Crystal	Symmetry	Theory	Remark	Directional harmonic mean hole mass ⟨1/m_h*⟩⁻¹ [m0]
TiSiC2	P-4m2	DFT-PBEsol	doubtful: the gap is so narrow that the bands may be inverted	0.741